First-principles data

| Compound | Space group | Case | Method | Relative coherence contribution to the lattice thermal conductivity at 300 K (BTE, machine-learned potential) [%] | Proportion of heat-carrying phonon scattering due to 4-phonon interactions at 300 K (Peierls-Boltzmann equation, machine-learning force field) [%] | Λ_50 at 300 K (phonon BTE, MLIP) [nm] | a-axis lattice thermal conductivity at 300 K (BTE, machine-learned potential) [W/(m K)] | b-axis lattice thermal conductivity at 300 K (machine-learned interatomic potential, phonon BTE) [W/(m K)] | c-axis lattice thermal conductivity at 300 K from the Boltzmann transport equation with a machine-learned potential [W/(m K)] | lab value |
|---|---|---|---|---|---|---|---|---|---|---|
| LiLuSi | F4̄3m | temperature: 300 | Boltzmann equation in PET-MAD, on a structure that the potential relaxed and DFT didn't | 0.88 | 14.3 | 117.1 | 9.41 | 9.41 | 9.41 | - |
| Li₂BeTiO₄ | I4̄2m | temperature: 300 | Boltzmann equation in PET-MAD, on a structure that the potential relaxed and DFT didn't | 1.10 | 3.6 | 47.5 | 32.69 | 32.69 | 18.89 | - |
| CaPt3O6 | Cmmm | temperature: 300 | Boltzmann equation in PET-MAD, on a structure that the potential relaxed and DFT didn't | 0.48 | 4.5 | 162.7 | 45.61 | 34.02 | 53.87 | - |
| Cs₃BaZrSbTe₃ | P2₁/c | temperature: 300 | Boltzmann equation in PET-MAD, on a structure that the potential relaxed and DFT didn't | 48.91 | 14.6 | 7.8 | 0.25 | 0.22 | 0.22 | - |
| AlSb | F-43m | temperature: 300 | Boltzmann equation in PET-MAD, on a structure that the potential relaxed and DFT didn't | 1.07 | 25.7 | 309.5 | 43.99 | 43.99 | 43.99 | thermal conductivity = 60 W/(m K) (298 K, undoped), thermal conductivity = 0.56 W/(cm K), or 56 W/(m K) (zincblende, 300 K) |
| beryllium telluride | F4̄3m | temperature: 300 | Boltzmann equation in PET-MAD, on a structure that the potential relaxed and DFT didn't | 0.00 | 14.0 | 169.2 | 74.89 | 74.89 | 74.89 | - |
| Cu6ZrO8 | Fm-3m | temperature: 300 | Boltzmann equation in PET-MAD, on a structure that the potential relaxed and DFT didn't | 3.74 | 4.7 | 46.9 | 8.38 | 8.38 | 8.38 | - |
| Tl₄Al₃Si₃O₁₂Cl | P4̄3n | temperature: 300 | Boltzmann equation in PET-MAD, on a structure that the potential relaxed and DFT didn't | 35.24 | 14.0 | 2.9 | 1.59 | 1.59 | 1.59 | - |
| chalcopyrite CuBSe₂ | - | temperature: 300 | Boltzmann equation in PET-MAD, on a structure that the potential relaxed and DFT didn't | 3.00 | 8.4 | 81.7 | 6.21 | 6.21 | 6.98 | - |